DFT results

We ran r²SCAN on YSc<sub>3</sub> [P6<sub>3</sub>/mmc] and found that its V/N is 27 Å3/atom.
When defect chalcopyrite HgGa<sub>2</sub>Se<sub>4</sub> is calculated with optB86b-vdW, the enthalpy of formation is -0.5 eV atom⁻¹.
When FePdPt4P [P4/mmm] is calculated with r²SCAN, the bulk elastic modulus is 230 GPa.
We ran r2SCAN+U on Rb<sub>4</sub>Fe<sub>3</sub>F<sub>12</sub> [C2/m] and found that its μ_0M_s is 0.24 T.